Q: What does r2SCAN+rVV10 give for AuSbO [Imma]?
A: The conventional cell volume is 257.0 Å³ and the number of atoms in the cell is 12.

Task: estimate the PBE result for SnCSi6 [Pm].
Answer: conventional cell volume 150.8 Å³ and number of atoms in the cell 8

Q: What does r2SCAN give for hafnium oxide (Hf3O) [P6_322, #182]?
A: The conventional cell volume is 137.0 Å³ and the number of atoms in the cell is 8.

Task: estimate the PBE result for scandium zirconium aluminum silicide (Sc3ZrAl2Si4) [Amm2, #38].
Answer: conventional cell volume (20 atoms) 347.8 Å³ and volume per atom 17.39 Å³

Task: estimate the PBEsol result for ZrMoRu intermetallic [I4mm, #107].
Answer: conventional cell volume (Z = 2) 98.78 Å³

Task: estimate the PBEsol result for CaRhO6Br [P312, #149].
Answer: conventional cell volume 112.3 Å³ and number of formula units Z 1

Task: estimate the r2SCAN result for strontium gallium germanide (SrGaGe) [P6_3mc, #186].
Answer: conventional cell volume 149.8 Å³ and number of formula units Z 2

Task: estimate the r2SCAN result for lithium lead telluride (Li2Pb2Te3) [R-3m, #166].
Answer: conventional cell volume (hexagonal axes) 1258 Å³, number of formula units Z 6 and volume per atom 29.96 Å³

Task: estimate the PBEsol result for Pb3SiGe4 [Amm2, #38].
Answer: conventional cell volume (16 atoms) 460.0 Å³

Task: estimate the PBEsol result for YZn5 intermetallic [P6/mmm, #191].
Answer: conventional cell volume (Z = 1) 96.65 Å³

Task: estimate the r2SCAN+rVV10 result for tantalum molybdenum selenide (TaMoSe4) [P-6m2, #187].
Answer: conventional cell volume 129.0 Å³ and number of formula units Z 1

Task: estimate the r2SCAN result for magnesium hafnium antimonide (MgHfSb) [P4/nmm, #129].
Answer: conventional cell volume (Z = 2) 136.3 Å³ and volume per atom 22.72 Å³

Task: estimate the rSCAN result for PdZn2 intermetallic [P4/mmm, #123].
Answer: conventional cell volume 51.61 Å³, number of formula units Z 1 and volume per atom 17.20 Å³

Task: estimate the TPSS result for BaSr2CaO4 [Cmmm].
Answer: conventional cell volume 279.0 Å³ and number of formula units Z 2

Task: estimate the PBEsol result for Pt5Cu2Ni [R-3m].
Answer: conventional cell volume (hexagonal axes, Z = 3) 328.3 Å³

Task: estimate the LDA result for indium gallium arsenide (In3GaAs4) [P-4m2, #115].
Answer: conventional cell volume 212.2 Å³, number of formula units Z 1 and volume per atom 26.52 Å³

Task: estimate the r2SCAN result for Co2PdNi2 intermetallic [C2/m, #12].
Answer: conventional cell volume 116.3 Å³, number of atoms in the cell 10 and volume per atom 11.63 Å³

Task: estimate the PBEsol result for beta-CuCNS [R3m, #160].
Answer: conventional cell volume (hexagonal axes, 12 atoms) 200.5 Å³

Q: What does MACE-MPA-0 (machine-learned potential) give for HfNi5Al4 [P4/mmm]?
A: The conventional cell volume (Z = 1) is 127.9 Å³.

Q: What does r2SCAN+D3(BJ) give for AgBrCl [P2_1/m, #11]?
A: The conventional cell volume (6 atoms) is 154.3 Å³.

Task: estimate the optB88-vdW result for iridium silicide (IrSi2) [Fm-3m, #225].
Answer: conventional cell volume (Z = 4) 191.8 Å³

Task: estimate the PBEsol result for SrCa3Rh2Ag2N2 [Fmmm, #69].
Answer: conventional cell volume 774.6 Å³ and number of formula units Z 4

Task: estimate the PET-OMat-S (machine-learned potential) result for Pb7HgSe7Te [P3m1].
Answer: conventional cell volume (16 atoms) 595.8 Å³ and volume per atom 37.24 Å³

Q: What does r2SCAN+rVV10 give for CdZn3Se4 [P-43m]?
A: The conventional cell volume is 190.6 Å³ and the number of formula units Z is 1.